First-principles data

With PBEsol, we obtain for tetragonal ordered Cd₀.₅Hg₀.₅Se [I-42d, No. 122] a lowest optical phonon at the zone centre (negative if imaginary) of 24.44 cm⁻¹, a mean Grüneisen parameter at 300 K of 0.295, a heat capacity at constant pressure at 300 K of 48.38 J/(mol K) and an entropy at 298.15 K of 93.38 J/(mol K).